First-principles data

Compound & Space group & Functional & Unit cell volume (hexagonal axes) [Å³] & Number of atoms in the cell & Volume per atom [Å³] \\
\hline
Zn$_2$Hg$_3$Se$_5$ & R3m & PBEsol & 784.8 & 30 & 26.16 \\